Computed values

Within r2SCAN+rVV10, CuMnTe$_4$ (space group P2/m) is found to have a density ρ of 6.67 g/cc, an E$_{compound}$ − E$_{competing}$ phases of 38 meV atom⁻¹, a cohesive energy of 3.13 eV per atom and a D(E$_F$) of 0.48 per eV per atom.
Within DFT (r2SCAN), Ti3Mn2Ga6 (space group Pmmn) is found to have a mean Bader effective charge Q$_B$ of Ti of 1.23 e, a mean Bader effective charge Q$_B$ of Mn of 0.12 e and a mean Bader effective charge Q$_B$ of Ga of -0.66 e.
Fe5Co4Al (space group P4/m) was studied in DFT (r2SCAN), where its density ρ equals 7.90 g/cc, its E$_{compound}$ − E$_{competing}$ phases equals 15 meV atom⁻¹, its cohesive energy equals 4.82 eV per atom and its D(E$_F$) equals 0.36 per eV per atom.
Within r2SCAN+rVV10 with HSE06 band edges, the InSe (0001) (P6$_3$/mmc)/SrZn$_2$P$_2$ (0001) interface is found to have a valence band step from SrZn$_2$P$_2$ to InSe of -1.26 eV and a conduction band step from SrZn$_2$P$_2$ to InSe of -1.58 eV.
Tl$_3$Zn$_2$VF$_9$ (space group P$\bar{3}$m1) was studied in r2SCAN+U, where its V quadrupolar coupling magnitude equals 0.033 MHz and its highest NQR transition frequency for V equals 0.007 MHz.
Within N12, InGa$_5$As$_3$Sb$_3$ (space group P3m1) (+0.8% biaxial strain in the (0001) plane) is found to have a lowest ω$_{opt}$(Γ) (< 0 if imaginary) of 34.78 cm-1.
Y2OSeF2 (space group P63/m) was studied in r2SCAN shifted to the HSE06 gap, where its energy at which direct absorption first reaches 1 per micrometre equals 4.16 eV, its calculated absorption edge offset above E$_g$ equals 0.30 eV, its energy at which direct absorption first reaches 10 per micrometre equals 4.31 eV, its α$_{direct}$ at λ = 589 nm equals 0.00 per μm and its ideal solar cell efficiency for a 0.5 μm thick absorber with direct absorption only equals 0.0 %.
AgIn$_5$Te$_8$ (space group P$\bar{4}$2m) was studied in r2SCAN+rVV10, where its electron effective mass in the ab plane equals 0.12 m_e and its electron effective mass along [001] equals 0.17 m_e.
Sr2AuBi2 (space group C2/m) was studied in r2SCAN+rVV10, where its interband contribution to ε$_2$ at 3 eV equals 14 and its interband contribution to ε$_2$ at 5 eV equals 6.5.
Within HISS+SOC, LaCu$_2$InO$_4$ (space group P$\bar{3}$m1) (+3% biaxial strain in the (0001) plane, other dimensions held) is found to have a lowest ω$_{opt}$(Γ) (< 0 if imaginary) of 38.62 cm-1.
a-Ni$_{55}$Ta$_{20}$Si$_{15}$Al$_{10}$ was studied in DFT (r2SCAN) (remark: a learned potential made the glass), where its density ρ equals 9.95 g/cc.
Within DFT (r2SCAN), elemental phosphorus (space group Imma) is found to have an electric field gradient (EFG) V$_{zz}$ at phosphorus nuclei of -2.02 ×10²¹ V/m² and an asymmetry parameter η of the P EFG tensor of 0.66.
Within r2SCAN+rVV10, TiAl-terminated Ti$_3$AlN (001) (antiperovskite type) with a Pt (001) overlayer is found to have an interlayer distance at the interface of 1.79 Å.
Within r2SCAN+SOC, Ti$_2$ZrZn (space group P4mm) is found to have an average volume per atom of 17.9 Å3/atom.
Within DFT (r2SCAN), YbMgGa$_4$ (space group P$\bar{6}$m2) is found to have a R(450 nm) of 67 %, a R(550 nm) of 63 %, a R(633 nm) of 57 % and a R(650 nm) of 56 %.
A neutral tellurium vacancy in strontium tellurite (space group P2$_1$/c) (Te-rich) was studied in DFT (r2SCAN), where its change in net magnetisation equals 0.0 μB.
Within PBEsol+DMFT, MgCo2BiO6 (space group R3) (-3% biaxial strain in the (0001) plane, other dimensions held) is found to have a largest paramagnetic-state d-shell local moment at long times of 0.156 μB, a largest instantaneous d-electron local moment of 1.219 μB and a mass enhancement m*/m of 1.221.
Mg on Si's site next to interstitial F in 4H-SiC (space group P63mc) was studied in DFT (r2SCAN), where its (+1/0) defect level above the top of the valence band equals 0.21 eV, its (0/-1) defect level above the top of the valence band equals 0.81 eV and its (-1/-3) defect level above the top of the valence band equals 1.84 eV.
Ti$_5$Sb$_3$ (space group Pnma) was studied in DFT (r2SCAN), where its maximum local spin magnetic moment μ$_{spin}$ within a sphere equals 0.48 μB and its total energy of the lowest non-AM ordering minus that of the lowest AM ordering equals -2.1 meV per magnetic atom.
Within rev-vdW-DF2, CsTlGeCl$_5$Br (space group Imm2) is found to have a Debye temperature from elastic constants of 153.5 K.
Within r2SCAN+rVV10, YAgP2Se6 (space group P-31c) is found to have an electron effective mass in the ab plane of 0.93 m_e and an electron effective mass along [001] of 8.0 m_e.
The (21-31) surface of La6TcO12 (space group R-3) was studied in DFT (r2SCAN), where its surface energy σ equals 0.66 J m-2.
Within r2SCAN + spin-orbit coupling, electrons in CaAl2O4 (space group P21/c) is found to have a thermopower at 300 K for a doping level of 1e+18 cm⁻³ of -386 μV K⁻¹, a thermopower at 300 K for a doping level of 1e+19 cm⁻³ of -197 μV K⁻¹ and a thermopower at 300 K for a doping level of 1e+20 cm⁻³ of -60 μV K⁻¹.
Within r2SCAN+rVV10 with HSE06 band edges, the AlAs (110)/BiInO$_3$ (100) interface is found to have a valence band step from BiInO$_3$ to AlAs of 1.31 eV.
LaPtIn (space group P$\bar{6}$2m) was studied in r2SCAN, with independent particles, where its imaginary refractive index k of the film at 365 nm equals 2.33 and its n$_{film}$(365 nm) equals 2.63.
Within HSE06 + spin-orbit coupling, p-type transport in trigonal caesium bismuth bromide is found to have a thermopower at 600 K for a doping level of 1e+18 cm⁻³ of 650 μV K⁻¹, a thermopower at 600 K for a doping level of 1e+19 cm⁻³ of 452 μV K⁻¹, a thermopower at 600 K for a doping level of 1e+20 cm⁻³ of 254 μV K⁻¹ and a thermopower at 600 K for a doping level of 1e+21 cm⁻³ of 57 μV K⁻¹.
Within vdW-DF-cx, ThNI (space group P4/nmm) is found to have an average volume per atom of 25.4 Å3/atom.
Within hybrid DFT (HSE06), Zn 2p3/2 core-level photoemission in LiNbO3-type zinc metatitanate is found to have a BE relative to the VBM of 1016.06 eV.
Within rVV10, TaI$_3$Br (space group C2/m) is found to have a ΔH$_f$ of -0.90 eV per atom.
In$_2$GaF$_5$ (space group I4mm) was studied in r2SCAN+rVV10, where its bulk/shear modulus ratio equals 3.91, its compressional wave velocity equals 2.21 km s⁻¹, its S-wave velocity V$_S$ equals 0.96 km s⁻¹, its average acoustic velocity equals 1.09 km s⁻¹, its Debye temperature (Θ$_D$) equals 122 K and its κ$_{ph}$,min equals 0.32 W/(m K).
Mn2PdO6 (space group C2/m) was studied in r2SCAN+U+rVV10, where its E_above_hull equals 75 meV atom⁻¹ and its density ρ equals 5.34 g/cc.
Within r2SCAN+rVV10, CuAsCl (space group R$\bar{3}$m) is found to have a mean atoms-in-molecules (AIM) basin volume for Cu of 14.0 Å^3, a mean atoms-in-molecules (AIM) basin volume for As of 22.4 Å^3 and a mean atoms-in-molecules (AIM) basin volume for Cl of 25.5 Å^3.